1. Ga2Si2O7 [#12]: DFT (r2SCAN) volume of the conventional unit cell (Z = 2) 228.6 Å³